First-principles data

According to DFT (r2SCAN), triclinic NaBa₄Ge₂ON₅(111) surface in P1̄, No. 2 has a surface energy of 0.52 J/m2.
At the r2SCAN+rVV10 level, tetragonal AgCdGaTe₃(110) surface in I4̄2d, No. 122 shows a surface energy of 0.38 J/m2.
At the DFT (r2SCAN) level, orthorhombic LaPtGe₂(013) surface in Immm, No. 71 shows a surface energy of 1.15 J/m2.
At the DFT (r2SCAN) level, the (010) surface of Sr(N3)2 in Fddd (ending in 2 N over SrN2) shows a surface energy of 0.40 J/m2.
At the r2SCAN+rVV10 level, rhombohedral SnBi₂Se(0001) surface in R3̄m, No. 166 shows a surface energy of 0.41 J/m2.
At the DFT (r2SCAN) level, monoclinic Sr₂Cu₂HfS₅(311̄) surface in C2/m, No. 12 (Cu-terminated, with SrS beneath) shows a surface energy of 0.46 J/m2.
At the DFT (r2SCAN) level, tetragonal AlPO₄(100) surface in I4̄, No. 82 shows a surface energy of 1.19 J/m2.
According to DFT-PBEsol, orthorhombic Sc₂PdCuAl₄(010) surface in Amm2, No. 38 (10.3 Å thick) has a surface energy of 1.76 J/m2.
At the r2SCAN+rVV10 level, rhombohedral Ca₂Pt₃O₈(0001) surface in R3̄m, No. 166 shows a surface energy of 1.10 J/m2.
At the optB86b-vdW level, monoclinic Sc₃SiSe(001) surface in P2₁/m, No. 11 (15.1 Å thick) (remark: doubtful: it includes the strain energy of another functional's geometry) shows a surface energy of 1.04 J/m2.
According to r2SCAN+rVV10, cubic Sb(210) surface in Pm3̄m, No. 221 (Sb-terminated, with Sb beneath) has a surface energy of 0.52 J/m2.
At the DFT (r2SCAN) level, monoclinic AgGaTe₂(100) surface in P2₁/c, No. 14 (7.6 Å thick) shows a surface energy of 0.10 J/m2.
At the DFT (r2SCAN) level, the (021) surface of ScPtBe in Cmcm shows a surface energy of 1.64 J/m2.
According to DFT (r2SCAN), the (10-11) surface of Y10IrAl3 in P63/mmc (ending in half a plane of Y over Y and 2 Al) has a surface energy of 1.21 J/m2.
According to DFT (r2SCAN), monoclinic Hf₅Sn₂(401) surface in C2/m, No. 12 has a surface energy of 1.62 J/m2.
At the DFT (r2SCAN) level, orthorhombic MoAlSi(110) surface in Fdd2, No. 43 shows a surface energy of 2.18 J/m2.
According to DFT (r2SCAN), orthorhombic TaNb₁₂In₃(103) surface in Pmmm, No. 47 has a surface energy of 2.25 J/m2.
According to DFT (r2SCAN), monoclinic YAu₈Al₂(110) surface in C2/m, No. 12 (4.0 Å thick) has a surface energy of 0.93 J/m2.
According to DFT (r2SCAN), trigonal Sc₆Sn₂O(202̄1) surface in P3̄m1, No. 164 has a surface energy of 1.15 J/m2.
At the DFT (r2SCAN) level, tetragonal YCo₄B₄(101) surface in P4₂/nmc, No. 137 (terminated by a half-occupied layer of Y₂B₂, with Co beneath) shows a surface energy of 2.71 J/m2.
At the DFT (r2SCAN) level, monoclinic RbO₃(101) surface in P2₁, No. 4 shows a surface energy of 0.16 J/m2.
According to DFT (r2SCAN), the (100) surface of Sc4FeAl3 in Im-3m has a surface energy of 1.65 J/m2.
According to hybrid DFT (HSE06), monoclinic Sc₂VC₂(010) surface in C2/c, No. 15 (9.7 Å thick) (remark: doubtful: it includes the strain energy of another functional's geometry) has a surface energy of 2.26 J/m2.
At the DFT (r2SCAN) level, monoclinic Zn₂Ge₂AsP₃(101) surface in C2, No. 5 shows a surface energy of 0.88 J/m2.
At the DFT (r2SCAN) level, the (001) surface of Cu3(AsO4)2 in P-1 (ending in 2 O over Cu) shows a surface energy of 0.57 J/m2.
At the DFT (r2SCAN) level, rhombohedral BaSr₂V₂O₈(0001) surface in R3̄m, No. 166 (Sr-terminated, with 3 O beneath) shows a surface energy of 0.75 J/m2.
According to r2SCAN+SOC, tetragonal Ti₅MoCu₂(100) surface in I4/mmm, No. 139 (11.1 Å thick) (remark: doubtful: it includes the strain energy of another functional's geometry) has a surface energy of 2.05 J/m2.
At the DFT (r2SCAN) level, the (110) surface of Gd2Cu2Cd in P4/mbm (ending in half a plane of Cd over Gd) shows a surface energy of 1.21 J/m2.
According to DFT-PBEsol, tetragonal Fe₃Pt₂(001) surface in I4/mmm, No. 139 (9.2 Å thick) has a surface energy of 2.79 J/m2.
At the DFT (r2SCAN) level, tetragonal FeCoBe₂(105) surface in I4/mmm, No. 139 shows a surface energy of 2.71 J/m2.
At the r2SCAN+rVV10 level, rhombohedral Pb₃Rh₂Se₃(101̄1) surface in R3̄, No. 148 shows a surface energy of 0.81 J/m2.
According to DFT (r2SCAN), the (010) surface of La3Rh4Ga2Si2 in Immm (ending in La3Rh4Ga2Si2 over La3Rh4Ga2Si2) has a surface energy of 1.42 J/m2.